| Compound | Symmetry | Functional | Result |
|---|---|---|---|
| orthorhombic rubidium niobium telluride (Rb3NbTe4) | #36 | r2SCAN+rVV10 | density 4.24 g/cc; E_hull (compound itself excluded from the hull) 29 meV per atom; atomization energy per atom 3.37 eV atom⁻¹ |
| Cu3Mn2O6 | P-1 | r2SCAN+rVV10 | density 6.10 g/cc; atomization energy per atom 4.68 eV atom⁻¹; total DOS at the Fermi energy 0.205 per eV per atom |